Q: What does r2SCAN give for RhPdGe2 (Pmc21)?
A: The superconducting gap is 0.13 meV, the gap spread is 64 %, the London penetration depth is 66 nm, the coherence length is 530 nm, the Sommerfeld coefficient with phonon enhancement is 5.0 mJ/(K² mol of formula units) and the states of both spins at Fermi level is 0.36 per eV per atom.

Q: What does r2SCAN+U and HSE06 give for Y2MnO4(AsO4) (I-4m2)?
A: The strongest infrared line is 771 cm-1, the strongest infrared line's intensity is 3865 km/mol, the total infrared intensity is 9700 km/mol and the highest polar longitudinal frequency is 937 cm-1.